[r2SCAN+U and HSE06] rhombohedral strontium scandium tungsten oxide (Sr₂ScWO₆) (space group R3̄, #148): clamped-ion dielectric permittivity ε(∞) = 5.16, vibrational part of the static dielectric constant = 22.3, real part of the refractive index = 2.27, birefringence magnitude = 0.030, sub-bandgap reflectance = 0.151, electronic dipole polarizability = 17.9 Å³ per formula unit
[MACE-MPA-0 (machine-learned potential)] cubic samarium indium oxide (Sm₃InO) (space group Pm3̄m, #221): average volume per atom = 24 Å^3/atom
[DFT-LDA] AlSiCN (space group P3m1), -1.2% biaxial strain in the (0001) plane: calculated lowest direct bandgap = 4.392 eV
[r2SCAN+rVV10 with HSE06 band edges] vertical MoTeS/WS₂ heterostructure of monolayers: conduction band discontinuity ΔE_c (positive if higher in the top layer) = -0.924 eV
[r2SCAN+SOC] tetragonal Sc-Co-Ag compound Sc₂CoAg (space group P4/mmm, #123), pressure: 6 GPa: net magnetization = 0.2 μB per atom
[r2SCAN meta-GGA] monoclinic potassium manganese chromium sulfide (K₂MnCr₂S₆) (space group C2/m, #12): magnetisation μ_0M = 0.44 T
[r2SCAN+D3(BJ)] trigonal zirconium tungsten selenide (ZrW₂Se₈) (space group P3̄m1, #164): hole conductivity effective mass (directional harmonic mean) = 0.571 m_e
[r2SCAN meta-GGA] tetragonal strontium copper tellurate (space group I4/m, #87), T = 300 K: frequency at 50% cumulative lattice thermal conductivity = 65 cm-1, frequency at 90% cumulative lattice thermal conductivity = 196 cm-1